Simulation summary

Compound & Space group & Functional & Interband ε2 (0.5 eV) & Interband ε2 (0.75 eV) & Interband ε2 (1 eV) & Interband ε2 (1.25 eV) & Interband ε2 (1.5 eV) & Interband ε2 (2 eV) \\
\hline
PdNi5S8 & F-43m & r2SCAN meta-GGA & 46 & 34 & 36 & 32 & 28 & 16 \\